At the r2SCAN level, BaCu2O4 (barium copper oxide) [I4_1/a, no. 88] (at T = 300 K) shows a lattice thermal conductivity κL of an individual 100 nm crystallite along the a axis of 5.0 W/(m·K), a lattice contribution to the thermal conductivity along b within one grain of size 100 nm of 5.0 W/(m·K) and a lattice thermal conductivity along the c axis within a single 100 nm grain of 4.6 W/(m·K).

At the r2SCAN level, ZrNi15Ge4 (zirconium nickel germanide) [P4/mmm, no. 123] shows a bare Drude plasma energy of 1.80 eV, a minimum principal-axis bare plasma energy ħω_p,min of 1.23 eV, a lowest plasmon energy of 17.79 eV, a −ε1/ε2 at 633 nm of 0.47, a solar absorptance of an opaque sample of 36 % and a visible transmittance T_vis at a film thickness of 10 nm of 20 %.

At the r2SCAN level, intermetallic SrLa4Pd4 [I4/m, no. 87] shows an imaginary part of the dielectric constant due to interband transitions at 0.5 eV of 53, an imaginary part of the dielectric constant due to interband transitions at 0.75 eV of 32, an imaginary part of the dielectric constant due to interband transitions at 1 eV of 31, an imaginary part of the dielectric constant due to interband transitions at 1.25 eV of 33, an imaginary part of the dielectric constant due to interband transitions at 1.5 eV of 22 and an imaginary part of the dielectric constant due to interband transitions at 2 eV of 9.2.

According to r2SCAN+rVV10, Fe2P-structured Pd2Si(11−21) covered by Na(110) has a W_sep of 1.50 J m⁻², an adhesion energy Wad (capped at twice the metal's surface energy) of 0.53 J m⁻², a θc of 0 ° and an interfacial separation of 2.05 Å.

According to r2SCAN, the 193Ir Mössbauer spectrum of YIrAl2 [Cmcm] has a δIS (Ir, rel. to Ir metal) of 1.25 mm/s.

At the HSE06 + spin-orbit coupling level, electrons as charge carriers in RbVO2(IO3)2 [P-1, no. 2] (remark: The electrons are so heavy that they may hop rather than move in bands, which the calculation assumes) shows a highest power factor normalised by the relaxation time at 300 K of 6.4 ×10¹⁰ W/(m K² s), a highest power factor normalised by the relaxation time at 600 K of 7.8 ×10¹⁰ W/(m K² s) and a highest power factor normalised by the relaxation time at 900 K of 7.8 ×10¹⁰ W/(m K² s).

At the r2SCAN with HSE06 band edges level, substitutional N on the O site (N_{O}) in Y2Mo3O12 (yttrium molybdenum oxide) [Pba2, no. 32] (4c position, (x, y, z) = (0.01, 0.37, 0.43)) shows a number of unpaired electrons in the +1 charge state of 2, a number of unpaired electrons in the 0 charge state of 1 and a number of unpaired electrons in the -1 charge state of 0.00.

At the r2SCAN level, SrMgZnIn2 [I4mm] shows a width of the hyperbolic region of 0.00 eV and an interband ε2 averaged over 800–2500 nm of 25.

At the r2SCAN level, Sc2MgMn [P4/mmm] shows a D(EF) of 0.92 per eV per atom.

At the r2SCAN level, Si(001)/TaSi2(10-10) heterointerface with P atoms occupying Si sites (0.56×10¹⁴ cm⁻²) (remark: the contact is strongly strained; the reference site may not be converged; an idealized interface; this method failed its lab check) shows an energy of segregation from the silicon interior to the interface of -0.84 eV and a segregation energy from bulk TaSi2 of -0.51 eV.

At the r2SCAN+rVV10 level, F-43m ZnSe(110) on Fd-3m Si(110) shows a W_sep of 1.99 J m⁻², a closest atomic contact across the interface of 2.33 Å and an interfacial dipole energy of -0.32 eV.

According to r2SCAN, WN (tungsten nitride) [Pm-3m, no. 221] has an imaginary part of the dielectric constant due to interband transitions at 3 eV of 25 and an imaginary part of the dielectric constant due to interband transitions at 5 eV of 11.

At the r2SCAN level, Sr2SnO4 (strontium tin oxide) [P4_2/ncm, no. 138] shows a percent expansion of the a axis for 1% volume expansion of 0.38 and a relative change in cell parameter c (%) for a relative volume change of 1% of 0.24.

According to r2SCAN, Ru2GaGe (ruthenium gallium germanide) [P4/mmm, no. 123] has a principal component of the electric field gradient at the ruthenium site of -1.96 ×10²¹ V/m², an asymmetry parameter of the electric field gradient at Ru of 0.65, an absolute value of the nuclear quadrupole coupling constant of ruthenium of 21.8 MHz, a highest NQR transition frequency for Ru of 6.12 MHz, a principal component of the electric field gradient at the gallium site of -1.74 ×10²¹ V/m² and an asymmetry parameter of the electric field gradient at Ga of 0.00.

According to r2SCAN, HgScNpO6 (mercury scandium neptunium oxide) [P312, no. 149] has an effective mass of electrons of 19.00 m_0.

At the r2SCAN level, interstitial S diffusion in Si3N4 (β-phase, charge state -2) (remark: this method missed its lab check) shows an E_mig for diffusion along [0 0 1] of 0.10 eV.